Calculated properties

Compound  Space group  Functional  Result
ZrFe3Si2  #191  r²SCAN  cell volume (Z = 1) 81.24 Å³; volume per atom 13.54 Å³
full-Heusler LiPd2Ge  -  r2SCAN0  cell volume 214.7 Å³; number of formula units Z 4; volume per atom 13.42 Å³